First-principles data

Within DFT (PBE), face-centered cubic tantalum is found to have a cell volume V of 75.34 Å³ and a number of atoms in the cell of 4.

magnesium in I4/mmm, no. 139 was studied in DFT (PBEsol), where its cell volume V equals 44.77 Å³ and its number of atoms in the cell equals 2.

Within r2SCAN+rVV10, (NH4)2ReCl6 in Fm-3m is found to have a cell volume V of 933.6 Å³ and a number of atoms in the cell of 68.

Within DFT (PBE), Al2 La1 Lu1 O6 in R32, no. 155 is found to have a unit cell volume (hexagonal axes, Z = 3) of 318.4 Å³ and a volume per atom of 10.61 Å³.

Within MACE-MPA-0 (machine-learned potential), Al2 Ga1 N4 Sc1 in P-42m, no. 111 is found to have a unit cell volume (8 atoms) of 94.74 Å³.

K1 Nb1 O6 Sr1 Zr1 in F-43m, no. 216 was studied in MACE-MPA-0 (machine-learned potential), where its volume of the conventional unit cell equals 563.5 Å³ and its number of formula units Z equals 4.

Al1 K1 Te2 in C2/c, no. 15 was studied in SevenNet-l3i5 (machine-learned potential), where its volume of the unit cell equals 609.0 Å³ and its number of formula units Z equals 4.

Sn1 Te1 Zr1 in P4/nmm, no. 129 was studied in rev-vdW-DF2, where its unit-cell volume (6 atoms) equals 150.1 Å³.

Fe1 Ni4 Pt1 in Cmmm, no. 65 was studied in r2SCAN meta-GGA, where its unit cell volume (Z = 2) equals 140.3 Å³.

Within r2SCAN meta-GGA, B6 Cl1 O10 Rb3 in R3m, no. 160 is found to have a volume of the unit cell (hexagonal axes) of 825.6 Å³ and a number of atoms in the cell of 60.

Within r2SCAN meta-GGA, Ir1 Mo1 Zn1 in P4mm, no. 99 is found to have a conventional cell volume (Z = 2) of 86.40 Å³.

Within LAK, delta-TaN in Fm-3m is found to have a volume of the unit cell of 86.72 Å³, a number of atoms in the cell of 8 and a volume per atom of 10.84 Å³.